Calculated properties

MACE-MPA-0 (machine-learned potential) predicts that HfZr4O10 in I4/m has a cell volume V of 339.8 Å³, a number of atoms in the cell of 30 and a volume per atom of 11.33 Å³.
r2SCAN+rVV10 gives RhVS4 in C2221 a cell volume V of 857.8 Å³ and a number of atoms in the cell of 48.
r²SCAN predicts that PtZn7 in Fm-3m has a cell volume V of 447.4 Å³ and a number of formula units Z of 4.
PBEsol predicts that SrAu2GaAl in I-4m2 has a cell volume V of 210.8 Å³ and a number of atoms in the cell of 10.
HSE06 predicts that ordered AgAlS0.5Se1.5 in C2 has a cell volume V (16 atoms) of 382.3 Å³.
HSE06 predicts that Rb2AlGaSiGe in Cm has a cell volume V of 729.6 Å³, a number of formula units Z of 4 and a volume per atom of 30.40 Å³.
r2SCAN+rVV10 gives MgCuAl3 in Pmma a cell volume V (20 atoms) of 328.8 Å³.
PET-OMat-S (machine-learned potential) predicts that Au2In2PdSb in R3m has a cell volume V (hexagonal axes) of 424.4 Å³ and a number of formula units Z of 3.
MS0 gives La3In2 in I4/mmm a cell volume V of 310.2 Å³ and a number of atoms in the cell of 10.
r²SCAN gives CuCrCl3Br in P1 (remark: not the ground state) a cell volume V of 153.2 Å³ and a number of formula units Z of 1.
SevenNet-0 (machine-learned potential) gives CrTiNbN3 in I4mm (remark: not the ground state) a cell volume V (Z = 2) of 119.3 Å³.
r2SCAN+rVV10 predicts that C8H20N4P2S2 in P21/c has a cell volume V (Z = 2) of 724.3 Å³.
r²SCAN gives Pt3Al in Pm-3m a cell volume V of 58.84 Å³ and a number of formula units Z of 1.
SOGGA gives AuGeBi in P3m1 a cell volume V (3 atoms) of 68.49 Å³ and a volume per atom of 22.83 Å³.
r2SCAN+rVV10 predicts that TiW2Te2Se4 in P3m1 has a cell volume V of 209.0 Å³ and a number of atoms in the cell of 9.
PET-OMat-S (machine-learned potential) predicts that BaSrMgReO6 in F-43m has a cell volume V of 527.9 Å³, a number of formula units Z of 4 and a volume per atom of 13.20 Å³.
r²SCAN predicts that Cu2Fe5S8 in P1 has a cell volume V of 287.7 Å³ and a number of formula units Z of 1.
PBEsol predicts that MgZr2RuH4 in P4/mmm has a cell volume V (Z = 1) of 85.68 Å³.
HSE06 predicts that ordered Ta0.5Nb0.5PO5 in Amm2 has a cell volume V of 375.3 Å³, a number of atoms in the cell of 28 and a volume per atom of 13.40 Å³.
r²SCAN predicts that HoVB4 in Pbam has a cell volume V (24 atoms) of 237.1 Å³ and a volume per atom of 9.880 Å³.
PBE gives Ba3MgSn4O12 in Pmm2 (remark: doubtful: the cell isn't fully relaxed) a cell volume V of 297.1 Å³ and a number of atoms in the cell of 20.
r²SCAN predicts that SrAgSi3 in I4mm has a cell volume V of 197.2 Å³ and a number of atoms in the cell of 10.
GFN1-xTB (tight binding) predicts that zinc-blende SiGe in F-43m has a cell volume V of 185.1 Å³, a number of formula units Z of 4 and a volume per atom of 23.14 Å³.
HSE06 predicts that K3LaBr6 in R-3 has a cell volume V (hexagonal axes, 30 atoms) of 1253 Å³.